When SrRhIrAs$_{2}$ in No. 119 is calculated with r2SCAN meta-GGA, the crystal density is 8.82 g cm⁻³, the energy relative to the most stable decomposition products is 7 meV/atom, the cohesive energy is 4.82 eV atom⁻¹ and the DOS at the Fermi level is 0.41 per eV per atom.
Experiment gives NaVSe2 (R-3m) a density of 4.63 g/cm³ (type II, NaCrS2 type, 300 K, X-ray density, X-ray diffraction). When NaVSe2 in R-3m is calculated with r2SCAN meta-GGA, the crystal density is 4.58 g cm⁻³, the energy relative to the most stable decomposition products is 9 meV/atom and the cohesive energy is 3.84 eV atom⁻¹.
We ran DFT (PBEsol) on ordered Zr$_{2.5}$Ti$_{0.5}$O in No. 17 and found that its crystal density is 6.65 g cm⁻³ and its DOS at the Fermi level is 0.80 per eV per atom.
When SrNi$_{4}$Si$_{4}$ in No. 87 is calculated with r2SCAN meta-GGA, the crystal density is 5.50 g cm⁻³, the energy relative to the most stable decomposition products is 41 meV/atom, the cohesive energy is 4.84 eV atom⁻¹ and the DOS at the Fermi level is 0.33 per eV per atom.
When TlBiSe$_{2}$ in No. 140 is calculated with r2SCAN meta-GGA, the crystal density is 7.734 g cm⁻³, the ⟨d$_{NN}$⟩ is 3.013 angstrom, the unit-cell parameter a is 8.112 angstrom, the c-axis length is 7.457 angstrom and the mean Bi-site bond distance (CN = 4) is 2.853 angstrom.
When Nd$_{4}$CN$_{3}$ in No. 221 is calculated with r2SCAN+rVV10, the crystal density is 7.51 g cm⁻³, the energy relative to the most stable decomposition products is 136 meV/atom and the DOS at the Fermi level is 0.36 per eV per atom.
When TlCr(SO4)2 in C2/m is calculated with r2SCAN+U, the crystal density is 4.38 g cm⁻³.
When NCl5 in R3m is calculated with r2SCAN+D4, the crystal density is 2.06 g cm⁻³ and the energy relative to the most stable decomposition products is 351 meV/atom.
When Hf$_{3}$Ta$_{2}$Pt$_{3}$ in No. 193 is calculated with DFT (PBE), the crystal density is 16.35 g cm⁻³, the energy relative to the most stable decomposition products is 72 meV/atom, the cohesive energy is 7.28 eV atom⁻¹ and the DOS at the Fermi level is 0.83 per eV per atom.
When BaPtCl$_{6}$ in No. 166 is calculated with r2SCAN+D3, the crystal density is 4.44 g cm⁻³ and the energy relative to the most stable decomposition products is -27 meV/atom.
When BiIrS$_{3}$ in No. 148 is calculated with r2SCAN+rVV10, the crystal density is 7.56 g cm⁻³ and the cohesive energy is 4.26 eV atom⁻¹.
Measurements on Re2O5 (tetragonal) find a density of 7 g/cm³. We ran r2SCAN meta-GGA on Re$_{2}$O$_{5}$ in No. 65 and found that its crystal density is 8.38 g cm⁻³, its energy relative to the most stable decomposition products is 81 meV/atom and its DOS at the Fermi level is 0.22 per eV per atom.
We ran r2SCAN+rVV10 on KTlNi$_{2}$Cl$_{6}$ in No. 225 and found that its crystal density is 4.38 g cm⁻³, its energy relative to the most stable decomposition products is 33 meV/atom and its cohesive energy is 3.46 eV atom⁻¹.
When Cs$_{3}$ScBr$_{6}$ in No. 15 is calculated with r2SCAN+rVV10, the crystal density is 4.07 g cm⁻³, the energy relative to the most stable decomposition products is 0 meV/atom and the cohesive energy is 3.60 eV atom⁻¹.
When CuAl3As2Se2 in P-4m2 is calculated with r2SCAN meta-GGA, the crystal density is 4.22 g cm⁻³, the energy relative to the most stable decomposition products is 10 meV/atom and the cohesive energy is 3.86 eV atom⁻¹.
When La2SnTe3 in P21/m is calculated with HSEsol, the crystal density is 7.02 g cm⁻³ and the energy relative to the most stable decomposition products is 44 meV/atom.
When Cr6Be7 in R-3m is calculated with DFT (PBE), the crystal density is 5.09 g cm⁻³, the energy relative to the most stable decomposition products is 48 meV/atom, the cohesive energy is 4.05 eV atom⁻¹ and the DOS at the Fermi level is 0.53 per eV per atom.
When Y$_{4}$Th$_{3}$Te$_{12}$ in No. 12 is calculated with r2SCAN+rVV10, the crystal density is 6.08 g cm⁻³ and the cohesive energy is 5.01 eV atom⁻¹.
When GaTa$_{4}$Te$_{4}$S$_{4}$ in No. 216 is calculated with DFT (PBE), the crystal density is 7.24 g cm⁻³, the energy relative to the most stable decomposition products is 13 meV/atom, the cohesive energy is 5.09 eV atom⁻¹ and the DOS at the Fermi level is 0.96 per eV per atom.
When CuFeO2 (delafossite, R-3m) is measured, the density is 5.41 g/cm³. We ran r2SCAN meta-GGA on CuFeO$_{2}$ in No. 33 and found that its crystal density is 5.44 g cm⁻³ and its cohesive energy is 4.71 eV atom⁻¹.
We ran r2SCAN+rVV10 on NiPtTe2 in R3m and found that its crystal density is 9.42 g cm⁻³, its energy relative to the most stable decomposition products is 133 meV/atom, its cohesive energy is 4.20 eV atom⁻¹ and its DOS at the Fermi level is 0.59 per eV per atom.
We ran r2SCAN+rVV10 on BiTe$_{2}$O$_{5}$Cl in No. 123 and found that its crystal density is 7.40 g cm⁻³, its energy relative to the most stable decomposition products is 145 meV/atom and its cohesive energy is 3.67 eV atom⁻¹.
We ran r2SCAN meta-GGA on ZrCu$_{2}$Be$_{3}$ in No. 160 and found that its crystal density is 5.79 g cm⁻³, its energy relative to the most stable decomposition products is 189 meV/atom, its cohesive energy is 4.21 eV atom⁻¹ and its DOS at the Fermi level is 0.50 per eV per atom.
We ran r2SCAN meta-GGA on NaH$_{3}$F$_{4}$ in No. 155 and found that its crystal density is 1.93 g cm⁻³.